r²SCAN+rVV10 and r²SCAN run on As2P [Cm] finished: average ion-clamped dielectric constant = 12.43